Simulation summary

DFT-HSE06 gives CaPa2F11 (space group Ibam) a largest sphere-integrated Pa moment magnitude of 0.39 Bohr magnetons.
DFT-HSE06 gives CsCrMoF6 (space group C2/c) a largest sphere-integrated Cr moment magnitude of 3.17 Bohr magnetons and a largest sphere-integrated Mo moment magnitude of 1.70 Bohr magnetons.
DFT-HSE06 predicts that rhombohedral Na2TlMnCl6 (space group R3) has a largest sphere-integrated Mn moment magnitude of 4.42 Bohr magnetons.
DFT-HSE06 gives monoclinic FeP2O7 (space group P21/m) a largest sphere-integrated Fe moment magnitude of 4.11 Bohr magnetons and a largest sphere-integrated O moment magnitude of 0.24 Bohr magnetons.
DFT-HSE06 gives orthorhombic SrCoO2Br (space group Cmcm) a largest sphere-integrated Co moment magnitude of 1.73 Bohr magnetons.
DFT-HSE06 predicts that kieserite-type MnSeO4·H2O has a largest sphere-integrated Mn moment magnitude of 4.24 Bohr magnetons.
DFT-HSE06 gives monoclinic Cs6HgBr5 (space group C2/m) a largest sphere-integrated Hg moment magnitude of 0.25 Bohr magnetons.
DFT-HSE06 gives trigonal Sr3NiIr2O9 (space group P-3m1) a largest sphere-integrated Ni moment magnitude of 1.72 Bohr magnetons, a largest sphere-integrated Ir moment magnitude of 0.91 Bohr magnetons and a largest sphere-integrated O moment magnitude of 0.23 Bohr magnetons.
DFT-HSE06 gives orthorhombic TiOI (space group Pmmn) a largest sphere-integrated Ti moment magnitude of 0.70 Bohr magnetons.
DFT-HSE06 gives cubic K2PbNi(NO2)6 (space group Fm-3) a largest sphere-integrated Ni moment magnitude of 1.63 Bohr magnetons.
DFT-HSE06 gives Ba3InRh2O9 (space group P63/mmc) a largest sphere-integrated Rh moment magnitude of 0.77 Bohr magnetons and a largest sphere-integrated O moment magnitude of 0.16 Bohr magnetons.
DFT-HSE06 gives monoclinic Li4PdIrO6 (space group C2) a largest sphere-integrated Ir moment magnitude of 0.50 Bohr magnetons and a largest sphere-integrated O moment magnitude of 0.10 Bohr magnetons.
DFT-HSE06 gives monoclinic LiPdCl4 (space group P21/c) a largest sphere-integrated Pd moment magnitude of 0.57 Bohr magnetons and a largest sphere-integrated Cl moment magnitude of 0.16 Bohr magnetons.
DFT-HSE06 gives cubic Cs2NaPbF6 (space group Fm-3m) a largest sphere-integrated Pb moment magnitude of 0.19 Bohr magnetons and a largest sphere-integrated F moment magnitude of 0.10 Bohr magnetons.
DFT-HSE06 predicts that monoclinic AgWO4 (space group P2/c) has a largest sphere-integrated Ag moment magnitude of 0.52 Bohr magnetons and a largest sphere-integrated O moment magnitude of 0.10 Bohr magnetons.
DFT-HSE06 predicts that PdP3O9 (space group Cc) has a largest sphere-integrated Pd moment magnitude of 0.62 Bohr magnetons.